galena (lead(II) sulfide) (Fm3̄m), based on the r²SCAN-rVV10 crystal structure by G0W0 from HSE06 → theoretical band gap Eg 1.0 eV; vs experimental value: band gap = 0.4 eV (galena)
NbNiCu₂ (P4mm), fixed MoNiCu₂ cell by HSE → theoretical band gap Eg 0.0 eV